Computed values

BiI2F (Immm, orthorhombic) was studied in r2SCAN+rVV10, where its calculated band gap equals 2.6 eV.